Calculated properties

crystal; space group; theory; remark; result
Bi₃O₂(PO₄)₂; No. 2; DFT-r2SCAN; -; "volume of the unit cell 414.3 Å³; number of atoms in the cell 30; volume per atom 13.81 Å³"
TiSi₂; No. 65; DFT-PBEsol; -; "unit-cell volume 172.0 Å³; number of atoms in the cell 12"
CsBr2; C2/m; PET-OMat-S+D3(BJ) (machine-learned potential); -; unit cell volume (12 atoms) 555.8 Å³
NaMgPO₄; No. 7; r2SCAN+rVV10; -; "unit cell volume 194.7 Å³; number of formula units Z 2; volume per atom 13.91 Å³"
FeGeOSe; Pca21; BEEF-vdW; not the ground state; "conventional cell volume 309.6 Å³; number of atoms in the cell 16"
ZnMnF4; Pnc2; r2SCAN+U; -; unit cell volume (Z = 2) 145.4 Å³
In4AlNP4; R3m; GFN1-xTB (tight binding); -; "volume of the conventional unit cell (hexagonal axes) 713.2 Å³; number of formula units Z 3"
MgHfPtZn; No. 216; PET-OMAD-S (machine-learned potential); -; cell volume V (16 atoms) 265.7 Å³
rock salt CaS; No. 225; DFT-PBEsol; -; "unit-cell volume 179.3 Å³; number of atoms in the cell 8"
W; No. 225; DFT-PBE; -; unit cell volume (4 atoms) 65.93 Å³
Ti₂S₃; No. 148; DFT-r2SCAN; -; volume of the conventional unit cell (hexagonal axes, 30 atoms) 530.6 Å³
Sc2SiGeSe6; R3; rVV10; -; "unit cell volume (hexagonal axes, 30 atoms) 756.0 Å³; volume per atom 25.20 Å³"
Sc₂PbSb; No. 63; MACE-MPA-0 (machine-learned potential); -; "unit cell volume 409.3 Å³; number of atoms in the cell 16"
AuCu₅Sn₄Bi₂; No. 8; PET-OMAD-S (machine-learned potential); -; unit cell volume (24 atoms) 476.0 Å³
ScGa₂Al₃N₆; No. 12; DFT-PBE; -; unit-cell volume (24 atoms) 225.7 Å³
Nb₂Pt₃S₄Se₆; No. 156; rev-vdW-DF2; -; "cell volume 312.2 Å³; number of atoms in the cell 15; volume per atom 20.81 Å³"